Computed values

formula  space group  theory  result
monoclinic SnGe₂Se₆  C2/c, monoclinic  r²SCAN+rVV10  elastic constant (C11) 45.5 GPa; elastic constant (C12) 17.8 GPa; elastic constant (C13) 12.7 GPa; elastic constant (C22) 29.0 GPa; elastic constant (C23) 18.8 GPa; elastic constant (C33) 36.8 GPa
monoclinic Ti₂Ca₂O₅Se₂  C2/m, monoclinic  r²SCAN  elastic constant (C44) 27.0 GPa; elastic constant (C55) 23.5 GPa; elastic constant (C66) 55.0 GPa; elastic constant (C15) -7.0 GPa; elastic constant (C25) -1.1 GPa; elastic constant (C35) -21.2 GPa
monoclinic Y₄Te₂SeS₄  C2/m, monoclinic  r²SCAN+rVV10  elastic constant (C44) 32.3 GPa; elastic constant (C55) 34.7 GPa; elastic constant (C66) 28.6 GPa; elastic constant (C15) -2.5 GPa; elastic constant (C25) -1.7 GPa; elastic constant (C35) -1.1 GPa
triclinic C₆H₁₄ClGdN₁₀O₇  P1̄, triclinic  r²SCAN+rVV10  elastic constant (C24) -5.9 GPa; elastic constant (C25) -2.3 GPa; elastic constant (C26) 6.0 GPa; elastic constant (C34) -9.0 GPa; elastic constant (C35) -3.2 GPa; elastic constant (C36) 4.3 GPa
orthorhombic GaNi₅As₂  Immm, orthorhombic  r²SCAN  elastic constant (C11) 225 GPa; elastic constant (C12) 131 GPa; elastic constant (C13) 126 GPa; elastic constant (C22) 253 GPa; elastic constant (C23) 120 GPa; elastic constant (C33) 314 GPa
tetragonal KBrF₄  I4/mcm, tetragonal  r²SCAN  elastic constant (C11) 30.1 GPa; elastic constant (C12) 21.4 GPa; elastic constant (C13) 20.1 GPa; elastic constant (C33) 37.9 GPa; elastic constant (C44) 11.0 GPa; elastic constant (C66) 12.8 GPa
C14H9CuN6S  P-1  r²SCAN+rVV10  elastic constant (C45) 5.5 GPa; elastic constant (C46) -6.7 GPa; elastic constant (C56) -3.2 GPa
monoclinic Ga₂Mn₂Y₂C  C2/m, monoclinic  r²SCAN  elastic constant (C46) 1.3 GPa
triclinic Gd₂MoO₁₂Se₃  P1̄, triclinic  r²SCAN  elastic constant (C24) -1.0 GPa; elastic constant (C25) 7.2 GPa; elastic constant (C26) -7.1 GPa; elastic constant (C34) -1.7 GPa; elastic constant (C35) -0.7 GPa; elastic constant (C36) -4.0 GPa
triclinic C₁₈H₁₄N₄O₆Zn  P1̄, triclinic  r²SCAN+rVV10  elastic constant (C45) 9.5 GPa; elastic constant (C46) 0.4 GPa; elastic constant (C56) 0.3 GPa
triclinic MnLaN₃  P1̄, triclinic  r²SCAN  elastic constant (C11) 226 GPa; elastic constant (C12) 62.2 GPa; elastic constant (C13) 91.7 GPa; elastic constant (C22) 176 GPa; elastic constant (C23) 55.6 GPa; elastic constant (C33) 202 GPa
orthorhombic SnNi₂Dy₆  Immm, orthorhombic  r²SCAN  elastic constant (C11) 95.2 GPa; elastic constant (C12) 36.7 GPa; elastic constant (C13) 51.1 GPa; elastic constant (C22) 91.7 GPa; elastic constant (C23) 44.1 GPa; elastic constant (C33) 95.7 GPa
monoclinic RuTi₄Hf  C2/m, monoclinic  r²SCAN  elastic constant (C11) 252 GPa; elastic constant (C12) 95.0 GPa; elastic constant (C13) 81.5 GPa; elastic constant (C22) 227 GPa; elastic constant (C23) 91.9 GPa; elastic constant (C33) 234 GPa
triclinic PbK₄O₄  P1̄, triclinic  r²SCAN  elastic constant (C45) -0.9 GPa; elastic constant (C46) 1.7 GPa; elastic constant (C56) -0.2 GPa
Ca5Sn2Te2  Cmce  r²SCAN+rVV10  elastic constant (C11) 79.0 GPa; elastic constant (C12) 21.1 GPa; elastic constant (C13) 21.2 GPa; elastic constant (C22) 87.9 GPa; elastic constant (C23) 21.0 GPa; elastic constant (C33) 85.1 GPa
V3W  Immm  r²SCAN  elastic constant (C11) 338 GPa; elastic constant (C12) 166 GPa; elastic constant (C13) 164 GPa; elastic constant (C22) 289 GPa; elastic constant (C23) 216 GPa; elastic constant (C33) 277 GPa
orthorhombic TiInCuSe₂S  Cmcm, orthorhombic  r²SCAN  elastic constant (C11) 109 GPa; elastic constant (C12) 23.5 GPa; elastic constant (C13) 21.2 GPa; elastic constant (C22) 53.5 GPa; elastic constant (C23) 12.6 GPa; elastic constant (C33) 120 GPa
orthorhombic Cu₂CaO₃  Cmmm, orthorhombic  r²SCAN  elastic constant (C11) 350 GPa; elastic constant (C12) 176 GPa; elastic constant (C13) 19.7 GPa; elastic constant (C22) 345 GPa; elastic constant (C23) 33.2 GPa; elastic constant (C33) 132 GPa
orthorhombic Mn₂CaAsN  Cmcm, orthorhombic  r²SCAN  elastic constant (C44) 73.3 GPa; elastic constant (C55) 55.5 GPa; elastic constant (C66) 40.7 GPa
MgIn2N2  R-3m  r²SCAN  elastic constant (C11) 216 GPa; elastic constant (C12) 84.3 GPa; elastic constant (C13) 42.1 GPa; elastic constant (C33) 262 GPa; elastic constant (C44) 45.6 GPa; elastic constant (C14) -4.3 GPa
Ca6Cu2Sn7  C2/m  r²SCAN  elastic constant (C11) 82.7 GPa; elastic constant (C12) 31.6 GPa; elastic constant (C13) 29.4 GPa; elastic constant (C22) 81.5 GPa; elastic constant (C23) 26.7 GPa; elastic constant (C33) 97.9 GPa
orthorhombic AuAgCa₂  Amm2, orthorhombic  r²SCAN  elastic constant (C44) 17.3 GPa; elastic constant (C55) 25.2 GPa; elastic constant (C66) 24.8 GPa
orthorhombic Sn₄AuK₃  Pmmn, orthorhombic  r²SCAN  elastic constant (C44) 6.4 GPa; elastic constant (C55) 4.7 GPa; elastic constant (C66) 7.6 GPa
monoclinic Ni₃CoSi₄  P2₁/m, monoclinic  r²SCAN  elastic constant (C44) 131 GPa; elastic constant (C55) 150 GPa; elastic constant (C66) 147 GPa; elastic constant (C15) -0.1 GPa; elastic constant (C25) -0.2 GPa; elastic constant (C35) 2.2 GPa